DFT results

According to DFT-r2SCAN, shandite Sn2Rh3S2 (R-3m, No. 166) has a formation energy from the elements of -0.55 eV/atom.
At the DFT-r2SCAN level, Zn4Au2Mg (R-3m, No. 166) shows a bandwidth of hyperbolic dispersion of 0.00 eV and an interband ε2 averaged over 800–2500 nm of 34.
According to DFT-r2SCAN, InYLa4 (P21/m, No. 11) has a nearest-neighbour La–La distance of 3.31 angstrom and an Y–In nearest-neighbor distance of 3.38 angstrom.
At the DFT-PBEsol level, Ca3SbBrCl2 (P4/mmm) shows a softest optical mode frequency at q = 0 (negative if unstable) of 38.07 cm⁻¹, a mean electronic dielectric constant ε∞ of 4.998 and a n_avg (long-wavelength limit, mean over directions) of 2.236.